Calculated properties

NbPBr (P3m1) was studied in PBE+D3(BJ), where its conventional cell volume (3 atoms) equals 59.98 Å³.
Within PET-OMat-S (machine-learned potential), In2Ga4N4SbP (No. 8) is found to have a conventional cell volume of 399.6 Å³ and a number of atoms in the cell of 24.
LaBaO (No. 129) was studied in r2SCAN+rVV10, where its conventional cell volume equals 230.5 Å³, its number of atoms in the cell equals 6 and its volume per atom equals 38.41 Å³.
InAl3Sb4 (P-43m) was studied in LDA, where its conventional cell volume equals 236.1 Å³, its number of formula units Z equals 1 and its volume per atom equals 29.51 Å³.
Mo2WSi2C5 (No. 160) was studied in PBEsol, where its conventional cell volume (hexagonal axes) equals 349.4 Å³ and its number of atoms in the cell equals 30.
ZnKAs (No. 187) was studied in r2SCAN, where its conventional cell volume (Z = 1) equals 79.17 Å³.
SnGeSi4 (No. 156) was studied in r2SCAN, where its conventional cell volume equals 136.8 Å³, its number of atoms in the cell equals 6 and its volume per atom equals 22.80 Å³.
Within PET-OMat-S (machine-learned potential), copper is found to have a conventional cell volume of 47.13 Å³ and a number of atoms in the cell of 4.